DFT results

Pb2ZnBeAs4 in Ama2 by r2SCAN -> volume of the conventional unit cell (32 atoms) 799.0 Å³